[r²SCAN+rVV10] rhombohedral Zr4Te9 (space group R-3m, No. 166): conventional cell volume (hexagonal axes, Z = 6) = 2428 Å³
[PET-OMat-S (machine-learned potential)] monoclinic W2MoSi6 (space group C2/m, No. 12): unit cell volume (Z = 2) = 245.5 Å³
[PET-OMat-S (machine-learned potential)] Sc3BiS6 (space group P21/m): cell volume (Z = 2) = 423.1 Å³, volume per atom = 21.16 Å³
[r²SCAN+SOC] rhombohedral In2Al2AsSb3 (space group R3m, No. 160): unit-cell volume (hexagonal axes) = 732.3 Å³, number of formula units Z = 3
[PET-OMat-S (machine-learned potential)] HfNiGeSi (space group Pm): volume of the unit cell = 125.9 Å³, number of atoms in the cell = 8
[DFT-HSE06] cubic Mg4LaY (space group F-43m, No. 216): volume of the unit cell = 655.2 Å³, number of atoms in the cell = 24
[DFT-r2SCAN] monoclinic Y2MgAg6 (space group C2/m, No. 12): unit cell volume = 366.7 Å³, number of formula units Z = 2
[DFT-PBEsol] tetragonal TaTi3 (space group I4/mmm, No. 139): unit cell volume = 135.2 Å³, number of atoms in the cell = 8
[DFT-HSE06] SrAg2Ge2 (space group I4/mmm): volume of the conventional unit cell (10 atoms) = 217.1 Å³
[MS2] cubic YP (space group Fm-3m, No. 225): cell volume V (8 atoms) = 182.2 Å³
[DFT-PBEsol] hexagonal CuInBi (space group P6_3mc, No. 186): volume of the conventional unit cell (Z = 2) = 139.3 Å³
[DFT-r2SCAN] CsO3 (space group C2/m): cell volume (16 atoms) = 328.2 Å³
[DFT-PBEsol] VFe2 (space group I4/mmm) (remark: doubtful): unit cell volume (Z = 2) = 68.57 Å³, volume per atom = 11.43 Å³
[MACE-MPA-0+D3(BJ) (machine-learned potential)] monoclinic SnSSe (space group P2_1/m, No. 11): unit cell volume (Z = 2) = 143.0 Å³
[MACE-MPA-0 (machine-learned potential)] tetragonal Mg12CdAgIn2 (space group I4/mmm, No. 139): cell volume (32 atoms) = 702.2 Å³
[PET-OMat-S (machine-learned potential)] cooperite (PtS): cell volume V = 76.06 Å³, number of formula units Z = 2
[DFT-r2SCAN] monoclinic CsK4H5 (space group C2/m, No. 12): volume of the unit cell = 491.9 Å³, number of formula units Z = 2
[PET-OMat-S (machine-learned potential)] Ni5O8 (space group C2/m) (remark: not the ground state): volume of the unit cell = 254.7 Å³, number of atoms in the cell = 26, volume per atom = 9.796 Å³
[DFT-HSE06] CaLa2ZrO6 (space group R3): unit cell volume (hexagonal axes) = 451.0 Å³, number of atoms in the cell = 30
[OFR2] perovskite KMgF3 (space group Pm-3m, No. 221): cell volume (5 atoms) = 62.22 Å³
[optB88-vdW] orthorhombic SrO2 (space group Immm, No. 71): unit-cell volume = 92.64 Å³, number of atoms in the cell = 6
[SevenNet-l3i5 (machine-learned potential)] 2H-AgGaO2: unit-cell volume (Z = 2) = 100.4 Å³
[DFT-PBEsol] Cd2As2O7 (space group Fd-3m): unit cell volume = 953.4 Å³, number of formula units Z = 8
[PET-OMat-S (machine-learned potential)] trigonal Fe5Ge (space group P-3m1, No. 164): cell volume (Z = 1) = 70.15 Å³
[r²SCAN+rVV10] trigonal Cs3Ca2SnCl9 (space group P-3m1, No. 164): unit cell volume (Z = 1) = 479.8 Å³
[DFT-r2SCAN] Ag2In (space group P42/mnm): conventional cell volume = 341.5 Å³, number of formula units Z = 6, volume per atom = 18.97 Å³
[rVV10] trigonal Ge2SbGaTe5 (space group P3m1, No. 156): unit-cell volume = 546.8 Å³, number of atoms in the cell = 18
[optB88-vdW] chalcopyrite CuAlTe2: unit cell volume (16 atoms) = 448.6 Å³
[DFT-PBEsol] hexagonal Ti4AuAsO2 (space group P-6m2, No. 187): cell volume V (Z = 1) = 103.4 Å³
[PET-OMAD-S (machine-learned potential)] Be2Zn5S7 (space group R3m): unit-cell volume (hexagonal axes, Z = 3) = 747.4 Å³
[PET-OMat-S (machine-learned potential)] orthorhombic PbGe2Si5 (space group Pmm2, No. 25): unit-cell volume = 187.4 Å³, number of atoms in the cell = 8
[DFT-r2SCAN] tetragonal Sc5HfPd4 (space group P4/mmm, No. 123): cell volume V (Z = 1) = 189.2 Å³